DFT results

PBEsol run on anti-Ruddlesden-Popper Ba4Sb2O (space group I4/mmm) finished: unit cell volume = 499.1 Å³, number of atoms in the cell = 14, volume per atom = 35.65 Å³
r²SCAN run on LaIrAs2 (space group Cmcm) finished: unit cell volume = 335.4 Å³, number of atoms in the cell = 16, volume per atom = 20.96 Å³
PBEsol run on MoRhAl (space group I4mm) finished: unit cell volume (6 atoms) = 84.25 Å³
r²SCAN run on Th2Au2InAl (space group P-4m2) finished: unit cell volume = 159.4 Å³, number of formula units Z = 1
r²SCAN run on InGaAl2N4 (space group P-42m) finished: unit cell volume (8 atoms) = 95.25 Å³
PBEsol run on CaMg5InGa (space group C2/c) finished: unit cell volume = 744.6 Å³, number of atoms in the cell = 32
PBE run on V2Cr2Si3B2 (space group Cmmm) finished: unit cell volume = 193.7 Å³, number of atoms in the cell = 18, volume per atom = 10.76 Å³
LDA run on VWCu2 (space group Cmmm) finished: unit cell volume (Z = 2) = 99.95 Å³